Calculated properties

G0W0@r2SCAN, with spin-orbit coupling where it matters, averaged at 300 K, over all directions run on In8Ba4AsP7 in P3m1, No. 156, start: r²SCAN, carriers: holes finished: average hole effective mass (G0W0) = 0.18 m_e